DFT results

CoMn$_2$Ba$_2$As$_2$O$_2$ in #139 by r²SCAN → cell volume 352.1 Å³, number of atoms in the cell 18, volume per atom 19.56 Å³
Ga$_5$InB$_2$N$_8$ in #160 by MACE-MPA-0 (machine-learned potential) → cell volume V (hexagonal axes, 48 atoms) 509.6 Å³
Bi$_3$Ba in #221 by r²SCAN+rVV10 → volume of the conventional unit cell (4 atoms) 133.7 Å³
InP (indium monophosphide) by GFN1-xTB (tight binding) → cell volume 213.3 Å³, number of formula units Z 4